First-principles data

According to PBEsol, CaMgAgEu in F-43m (remark: not the ground state) has a total magnetic moment of 7.21 μB per formula unit.
At the r2SCAN level, TiCu$_{3}$Si$_{3}$ in C2/m shows a total magnetic moment of 0.00 μB per formula unit.
According to r2SCAN, Na$_{2}$BiAsO$_{6}$ in R$\bar{3}$ has a total magnetic moment of 0.00 μB per formula unit.
According to r2SCAN+rVV10, Na$_{2}$AsSe$_{2}$S in C2/m has a total magnetic moment of 0.00 μB per formula unit.
According to r2SCAN, MgCdZn$_{2}$S$_{4}$ in I$\bar{4}$2m has a total magnetic moment of 0.00 μB per formula unit.
At the PBEsol level, Fe$_{2}$Mn$_{3}$Pt$_{2}$Ni in Amm2 (remark: another spin order may be lower) shows a total magnetic moment of 12.35 μB per formula unit.
At the HSE06 level, MnCr$_{2}$Se$_{4}$ in P$\bar{1}$ shows a total magnetic moment of 0.00 μB per formula unit.
At the vdW-DF-cx level, TaMn$_{2}$Fe$_{2}$Cd in C2 (remark: another spin order may be lower) shows a total magnetic moment of 4.62 μB per formula unit.